DFT results

Formula  Space group  Theory  Magnetic moment [μB per atom]
ordered In1.5Al0.5Se3  P1, No. 1  r2SCAN+rVV10  0.00